Ti2Rh2SnSb [I-42d] | PBEsol | net moment: 0.00 μB per atom
hexagonal ReB2 [P6_3/mmc], uniaxial strain ε = +1% along [0001] | PBE | computed band gap: 0.00 eV
LaCu(CN2)S [Cmcm] | HSEsol | volume: 18.9 Å³ per atom
TiTaRu2 [P4/mmm] | PBEsol | energy of formation: -0.53 eV per atom
Mg4P2Te [R-3m] | HSE06 | computed band gap: 1.14 eV
Ru4Al3Si [Im-3m] | r2SCAN (remark: doubtful: it includes the strain energy of another functional's geometry) | energy of formation: -0.75 eV per atom
ZnCS3 [R-3c] | mBJ | computed smallest direct gap: 1.918 eV
Mn2OIBr [I4mm], transition: Néel | r²SCAN fit to orders, Monte Carlo | Néel temperature by the fit to orders: 220 K